[r²SCAN] Hf3Ru3GeSi2 (space group P-62m): nearest neighbours (Ru–Ge) = 2.50 Å, nearest neighbours (Ru–Si) = 2.52 Å, nearest neighbours (Hf–Si) = 2.73 Å
[r²SCAN] Sc2Co2CuZn5 (space group P4/mbm): nearest neighbours (Co–Zn) = 2.46 Å, nearest neighbours (Sc–Co) = 2.51 Å, nearest neighbours (Cu–Zn) = 2.71 Å
[r²SCAN] Cs2Zn4V4O15 (space group C2/c): nearest neighbours (V–O) = 1.62 Å, nearest neighbours (Zn–O) = 1.90 Å, nearest neighbours (Cs–O) = 3.03 Å
[r²SCAN] AcB3O6 (space group Ibam): nearest neighbours (B–O) = 1.34 Å, nearest neighbours (Ac–O) = 2.54 Å
[r²SCAN] Zr3Cu2Al4 (space group C2/m): nearest neighbours (Cu–Al) = 2.41 Å, nearest neighbours (Zr–Al) = 2.91 Å
[r2SCAN+rVV10] Tl2AgU2Se6 (space group C2/m): nearest neighbours (U–Se) = 2.78 Å, nearest neighbours (Ag–Se) = 2.89 Å, nearest neighbours (Tl–Se) = 3.23 Å
[r2SCAN+U] Mg4FeO5 (space group P-1): nearest neighbours (Fe–O) = 2.09 Å, nearest neighbours (Mg–O) = 2.09 Å
[r²SCAN] TiRh5Zn2 (space group I4/mmm): nearest neighbours (Rh–Zn) = 2.61 Å, nearest neighbours (Rh–Rh) = 2.67 Å, nearest neighbours (Ti–Rh) = 2.67 Å
[r²SCAN] La3Pd4Zn4 (space group C2/m): nearest neighbours (Pd–Zn) = 2.51 Å, nearest neighbours (La–Pd) = 3.12 Å
[r²SCAN] ScCu6Al (space group Pm-3): nearest neighbours (Cu–Cu) = 2.31 Å, nearest neighbours (Cu–Al) = 2.62 Å, nearest neighbours (Sc–Cu) = 2.64 Å
[r²SCAN] Mg2CoCr3S8 (space group R-3m): nearest neighbours (Co–S) = 2.32 Å, nearest neighbours (Mg–S) = 2.39 Å, nearest neighbours (Cr–S) = 2.40 Å
[r²SCAN] TlYIn2O6 (space group R3): nearest neighbours (In–O) = 2.13 Å, nearest neighbours (Y–O) = 2.21 Å, nearest neighbours (Tl–O) = 2.22 Å
[r²SCAN] Nb4Ru5Al (space group P4/mmm): nearest neighbours (Ru–Al) = 2.65 Å, nearest neighbours (Nb–Ru) = 2.68 Å
[r²SCAN] L12 NpGa3: nearest neighbours (Np–Ga) = 3.01 Å
[r2SCAN+U] Tl2InPuCl6 (space group P21/c): nearest neighbours (Pu–Cl) = 2.72 Å, nearest neighbours (In–Cl) = 3.14 Å, nearest neighbours (Tl–Cl) = 3.14 Å
[r2SCAN+rVV10] TlGeF3 (space group P21/m): nearest neighbours (Ge–F) = 1.84 Å, nearest neighbours (Tl–F) = 2.78 Å